Calculated properties

Cu6FeTiSe8 in P-42m was studied in DFT (r2SCAN), where its site-projected magnetic moment of Fe equals 2.98 μB and its site-projected magnetic moment of Ti equals -0.03 μB.

Within DFT (r2SCAN), ZrFe4Ge2 in Pnnm is found to have a site-projected magnetic moment of Zr of -0.14 μB and a site-projected magnetic moment of Ge of -0.03 μB.

Within DFT (r2SCAN), Zr6CoGa2 in P-62m is found to have a site-projected magnetic moment of Co of 0.11 μB.

GdYCr2O8 in I-4m2 was studied in r²SCAN+U, where its site-projected magnetic moment of Gd equals 6.88 μB.

Within DFT (r2SCAN), Li4MnSc3S8 in R-3m is found to have a site-projected magnetic moment of Mn of 3.86 μB.

Within DFT (r2SCAN), TiNi2Ir in P4/mmm is found to have a site-projected magnetic moment of Ti of -0.11 μB, a site-projected magnetic moment of Ni of 0.37 μB and a site-projected magnetic moment of Ir of 0.12 μB.

Within DFT (r2SCAN), Ba5La in Cm is found to have a site-projected magnetic moment of La of 0.37 μB.

K2HgNpS4 in P2/m was studied in r²SCAN+rVV10, where its site-projected magnetic moment of Np equals 2.96 μB.